First-principles data

HSE06 + SOC gives SrMg$_5$Sb$_4$ [No. 164] a S$_{undoped}$(600 K) with DOS scattering of 302 uV/K and a S$_{undoped}$(900 K) with DOS scattering of 97 uV/K.
r²SCAN + SOC gives Ag2ZnGeS4 [Pmn2_1, orthorhombic] (remark: The undoped crystal's own electrons and holes change the coefficient by 10 μV/K or more up to 10¹⁸ per cm³ at 900 K, and the second set's often at heavier doping and lower temperature too. Those values hang on the gap, and on giving electrons and holes the same relaxation time. r2SCAN usually makes a gap too narrow. HSE06 gives these bands a gap of 1.89 eV) a S$_{undoped}$(900 K) with DOS scattering of -657 uV/K.
r²SCAN + SOC predicts that ordered Hg$_{0.2}$Cd$_{0.8}$S [No. 160] (remark: The undoped crystal's own electrons and holes change the coefficient by 10 μV/K or more up to 10¹⁸ per cm³ at 900 K, and the second set's often at heavier doping and lower temperature too. Those values hang on the gap, and on giving electrons and holes the same relaxation time. r2SCAN usually makes a gap too narrow. HSE06 gives these bands a gap of 1.54 eV) has a S$_{undoped}$(600 K) with DOS scattering of -767 uV/K and a S$_{undoped}$(900 K) with DOS scattering of -507 uV/K.
HSE06 + SOC predicts that Sb$_4$SiTe$_7$ [No. 164] has a S$_{undoped}$(300 K) with DOS scattering of 100 uV/K, a S$_{undoped}$(600 K) with DOS scattering of 58 uV/K and a S$_{undoped}$(900 K) with DOS scattering of 37 uV/K.
r²SCAN + SOC gives La$_4$Te$_3$S$_4$ [No. 12] a S$_{undoped}$(900 K) with DOS scattering of -1049 uV/K.
HSE06 + SOC predicts that Ag$_2$HgSiSeS$_3$ [No. 8] has a S$_{undoped}$(900 K) with DOS scattering of -736 uV/K.
r²SCAN + SOC predicts that PrPdP [No. 194] (remark: The undoped crystal's own electrons and holes change the coefficient by 10 μV/K or more up to 10²¹ per cm³ at 300 K, up to 10²¹ at 600 K and up to 10²¹ at 900 K, and the second set's often at heavier doping and lower temperature too. Those values, of which some even have their sign reversed, hang on the overlap, and on giving electrons and holes the same relaxation time. r2SCAN can close a real gap. In the DFT code and without spin-orbit coupling, HSE06 gives these bands no gap) has a S$_{undoped}$(300 K) with DOS scattering of 25 uV/K, a S$_{undoped}$(600 K) with DOS scattering of 41 uV/K and a S$_{undoped}$(900 K) with DOS scattering of 50 uV/K.
r²SCAN + SOC predicts that As$_2$Te$_2$S [No. 166] (remark: The undoped crystal's own electrons and holes change the coefficient by 10 μV/K or more up to 10¹⁸ per cm³ at 600 K and up to 10¹⁹ at 900 K, and the second set's often at heavier doping and lower temperature too. Those values hang on the gap, and on giving electrons and holes the same relaxation time. r2SCAN usually makes a gap too narrow. HSE06 gives these bands a gap of 0.81 eV) has a S$_{undoped}$(600 K) with DOS scattering of -456 uV/K and a S$_{undoped}$(900 K) with DOS scattering of -296 uV/K.